* GaRbSbH (space group P3m1, trigonal): r²SCAN lowest zone-centre optic mode frequency (negative when imaginary) 73.05 cm-1
* baddeleyite (zirconium oxide), C_O–Mg_Zr pair: HSE (remark: C_O(+6) may not be converged) binding energy of the complex (positive = bound) for (C_O–Mg_Zr)[4+] from C_O[6+] + Mg_Zr[2-] 3.50 eV
* Er2SiO4S (space group Cmce, orthorhombic): r²SCAN K_0 132 GPa
* BiIn4Ag2SbSe4 (space group C222, orthorhombic), cell parameters taken from Ag2In4BiSbTe4: r²SCAN mean NN distance 2.802 Å, average distance from the Se site to its 4 nearest neighbors 2.791 Å
* OsPS (space group P2_1/c, monoclinic): r²SCAN phonon cut-off frequency ν_max 513 cm-1, mean phonon frequency 306 cm-1, Debye temperature from the mean phonon frequency 587 K, width of the largest phonon bandgap 36 cm-1, zero-point energy (ZPE) 56.9 meV per atom, c_v at 298 K 0.243 kJ/(kg K)
* CaMgO2 (space group P21/c): r²SCAN average volume per atom 12 Å³/atom
* barium iridium trioxide (BaIrO3) (space group Pnma, orthorhombic): r²SCAN K_0 78 GPa
* Pt2Sr7Na3 (space group Cmmm, orthorhombic): r²SCAN enthalpy of formation -0.4 eV per atom